When amorphous Al0.63Si0.37OxNy (N/(N+O) = 0.11) is calculated with r2SCAN+rVV10 (remark: a learned potential made the glass; this method failed its lab check; its conductivities tend to be low), the Allen-Feldman thermal conductivity (600 K) is 1.54 W/(m K).
We ran HSE06 on p-type transport in α-dibismuth trimolybdenum dodecaoxide and found that its Seebeck coefficient at 900 K (doping 1e+18 per cm³) is 728 μV/K, its Seebeck coefficient at 900 K (doping 1e+19 per cm³) is 529 μV/K, its Seebeck coefficient at 900 K (doping 1e+20 per cm³) is 332 μV/K and its Seebeck coefficient at 900 K (doping 1e+21 per cm³) is 140 μV/K.
When ZrTiCS in P-3m1 is calculated with r2SCAN, the permittivity at 633 nm (ε1) is 0.33 and the permittivity at 633 nm (ε2) is 13.
We ran HSE06 on Se_{S}^{0} (site 2 of 5) in a sheet of Hf2SnS5Se (27-atom cell) (remark: doubtful) and found that its ionization energy is 6.89 eV.
We ran HSE06 on CuGa2O(SeO3)3 in Pmna and found that its calculated band gap is 3.40 eV.
We ran r2SCAN+rVV10 on a (001)-oriented surface of stannite Ag2CdSnSe4 (half a layer of Ag termination above 2 Se) and found that its outer atoms move out from slab middle (Ag) is -1.36 Å.
When Ti2Ni4Ga3 in C2/m is calculated with r2SCAN, the unscreened plasma energy of free electrons is 2.64 eV, the least unscreened plasma energy over polarisations is 2.57 eV, the lowest plasmon is 15.80 eV, the sunlight absorbed by an opaque piece is 48 %, the daylight through a 10 nm film is 20 % and the width of hyperbolic range is 0.00 eV.
When C7H3F2N in P2_1/m is calculated with HSEsol, the calculated band gap is 4.33 eV.